First-principles data

When β-LiPb (face: (1 0 0)) is calculated with r2SCAN, with faces that PET-OMat relaxed and DFT didn't, the formation energy of a 5 nm particle, from slabs that a learned potential alone relaxed is -0.247 eV per atom.
We ran r2SCAN, with faces that PET-OMat relaxed and DFT didn't on GdCuO2 in R-3m and found that its formation energy of a 5 nm particle, from slabs that a learned potential alone relaxed is -2.405 eV per atom.
When SrLa2S2F4 in I4/mmm is calculated with r2SCAN, with faces that PET-OMat relaxed and DFT didn't, the formation energy of a 5 nm particle, from slabs that a learned potential alone relaxed is -3.644 eV per atom.